First-principles data

According to r²SCAN+U, the (010) facet of iron(III) niobate (C2/m, #12) (top layer FeNbO₄, then FeNbO₄, from the bulk band edges) has a valence band maximum below the vacuum level of 7.06 eV.
At the r2SCAN meta-GGA level, the (101) facet of MgP₄Si₂Zn (I4̄, #82) (top layer a half layer of P, then Zn, from the bulk band edges) shows a valence band maximum below the vacuum level of 6.06 eV.
According to r²SCAN+rVV10, the (101) facet of As₂S₂Se (P2₁/c, #14) (top layer AsSeS, then As₂S₂, from the bulk band edges) has a valence band maximum below the vacuum level of 5.87 eV.
At the HSE06 hybrid DFT level, the (100) facet of AsBa₃N (C2/m, #12) (top layer BaAs, then 2 Ba, from the bulk band edges) shows a valence band maximum below the vacuum level of 3.05 eV.
At the SCAN+rVV10 level, the (110) facet of SSnTe (Imma, #74) (11.1 Å thick) shows a valence band maximum below the vacuum level of 5.69 eV.
At the r2SCAN meta-GGA level, the (102̄) facet of CuNb₃O₈ (P2₁/c, #14) (top layer O, then CuO, from the bulk band edges) shows a valence band maximum below the vacuum level of 6.43 eV.
According to HSE06 hybrid DFT, the (001) facet of Ba₃Ca₂N₆Si₂ (C2/c, #15) (top layer Ba, then N, from the bulk band edges) has a valence band maximum below the vacuum level of 2.35 eV.
According to r2SCAN meta-GGA, the (110) surface of antiperovskite Ca3BiN (Pm-3m) has a valence band maximum below the vacuum level of 1.99 eV.
At the HSE06 hybrid DFT level, the (101) facet of HfLa₂O₅ (Pnma, #62) (top layer a half layer of O, then Hf, from the bulk band edges) shows a valence band maximum below the vacuum level of 6.56 eV.
At the HSE06 hybrid DFT level, the (011) surface of Sb4Se3S3 (Pmc21) (ending in S over S, from the bulk band edges) shows a valence band maximum below the vacuum level of 6.23 eV.
At the r²SCAN+rVV10 level, the (100) facet of Bi₂S₂Se (Pnma, #62) shows a valence band maximum below the vacuum level of 5.62 eV.
According to r2SCAN meta-GGA, the (001) surface of SrSiS3 (C2/m) (ending in SrS3 over 2 Si, from the bulk band edges) has a valence band maximum below the vacuum level of 5.32 eV.